Q: What does GGA-PBEsol give for trigonal MgPb2Se3 [P-3m1] ((0001) plane strained biaxially by +2.4%)?
A: The CBM effective mass is 0.12 m₀.

Task: estimate the r²SCAN result for cubic CaCeReH6 [F-43m] (remark: the magnetic order is undecided).
Answer: largest atomic magnetic moment 0.96 μB, magnetic polarization J 0.12 T and energy change from FM to the most stable non-FM ordering 1 meV per magnetic atom

Q: What does r²SCAN give for pyroxene CaZnGe2O6?
A: The calculated Kane energy EP of the lowest direct interband transition is 0.00 eV.

Task: estimate the PBEsol+D3(BJ)-ATM result for cubic Cs2HfBr6.
Answer: lowest optical-branch frequency at the BZ center (negative for an imaginary mode) 37.66 cm⁻¹, orientationally averaged electronic relative permittivity εr,∞ 3.845, long-wavelength index of refraction (isotropic average) 1.961 and extraordinary minus ordinary refractive index 0.000